Simulation summary

r2SCAN+rVV10 with HSE06 band edges gives Pbca ZnSb(001) on 6H SiC(10-10) a valence band offset ΔE$_{v}$ (positive if lower in SiC) of 1.11 eV and a conduction band offset ΔE$_{c}$ (positive if lower in SiC) of -1.14 eV.

r2SCAN+rVV10 with HSE06 band edges predicts that the ZnSe (111)A/PbTi$_{3}$O$_{7}$ (001) heterojunction has a valence band offset ΔE$_{v}$ (positive if lower in PbTi$_{3}$O$_{7}$) of 1.50 eV and a conduction band offset ΔE$_{c}$ (positive if lower in PbTi$_{3}$O$_{7}$) of 0.55 eV.

r2SCAN+rVV10 with HSE06 band edges predicts that the NdRhO$_{3}$ (001)/HgCdTe$_{2}$ (100) [zincblende (110)] heterojunction (remark: 4f levels left out) has a valence band offset ΔE$_{v}$ (positive if lower in HgCdTe$_{2}$) of -0.60 eV and a conduction band offset ΔE$_{c}$ (positive if lower in HgCdTe$_{2}$) of 1.23 eV.

r2SCAN+rVV10 with HSE06 band edges gives the PbBr$_{2}$ (001)/tetragonal BaTiO$_{3}$ (100) heterojunction a valence band offset ΔE$_{v}$ (positive if lower in BaTiO$_{3}$) of 0.650 eV and a conduction band offset ΔE$_{c}$ (positive if lower in BaTiO$_{3}$) of 0.878 eV.

r2SCAN+rVV10 with HSE06 band edges gives the ZnTe (100)/Ca$_{4}$Al$_{6}$O$_{13}$ (100) heterojunction a valence band offset ΔE$_{v}$ (positive if lower in Ca$_{4}$Al$_{6}$O$_{13}$) of 2.42 eV and a conduction band offset ΔE$_{c}$ (positive if lower in Ca$_{4}$Al$_{6}$O$_{13}$) of -1.15 eV.

r2SCAN+rVV10 with HSE06 band edges gives the cubic C (111)/CaCN$_{2}$ (01$\bar{1}$2) heterojunction, coincidence cell 2 a valence band offset ΔE$_{v}$ (positive if lower in CaCN$_{2}$) of -0.148 eV and a conduction band offset ΔE$_{c}$ (positive if lower in CaCN$_{2}$) of 0.303 eV.

r2SCAN+rVV10 with HSE06 band edges predicts that the MgSe (100)/Sr$_{3}$V$_{2}$O$_{8}$ (01$\bar{1}$2) heterojunction has a valence band offset ΔE$_{v}$ (positive if lower in Sr$_{3}$V$_{2}$O$_{8}$) of 3.33 eV and a conduction band offset ΔE$_{c}$ (positive if lower in Sr$_{3}$V$_{2}$O$_{8}$) of 0.63 eV.

r2SCAN+rVV10 with HSE06 band edges gives the SnF$_{3}$ (111)/SrAu$_{2}$O$_{4}$ (100) heterojunction a valence band offset ΔE$_{v}$ (positive if lower in SrAu$_{2}$O$_{4}$) of -0.341 eV and a conduction band offset ΔE$_{c}$ (positive if lower in SrAu$_{2}$O$_{4}$) of 0.502 eV.

r2SCAN+rVV10 with HSE06 band edges predicts that P-421m BaSe3(101) on Fm-3m BaF2(111), fit 2 has a valence band offset ΔE$_{v}$ (positive if lower in BaF$_{2}$) of 4.14 eV and a conduction band offset ΔE$_{c}$ (positive if lower in BaF$_{2}$) of -2.84 eV.

r2SCAN+rVV10 with HSE06 band edges gives the GaAs (110)/ZnSe (110) heterojunction a valence band offset ΔE$_{v}$ (positive if lower in ZnSe) of 1.03 eV and a conduction band offset ΔE$_{c}$ (positive if lower in ZnSe) of -0.00771 eV. In the lab, the interface of GaAs with ZnSe shows a valence band offset of 0.96 eV (in size) and a conduction band offset of 0.05 eV (in size, crystalline ZnSe on GaAs(100), photoemission).

r2SCAN+rVV10 with HSE06 band edges predicts that Fm-3m RbI(100) on Fd-3m Si(100), fit 3 has a valence band offset ΔE$_{v}$ (positive if lower in Si) of -3.12 eV and a conduction band offset ΔE$_{c}$ (positive if lower in Si) of 0.368 eV.

r2SCAN+rVV10 with HSE06 band edges gives C2/c SnNb2O6(100) on Pbca HfO2(011) a valence band offset ΔE$_{v}$ (positive if lower in HfO$_{2}$) of 2.11 eV and a conduction band offset ΔE$_{c}$ (positive if lower in HfO$_{2}$) of -1.41 eV.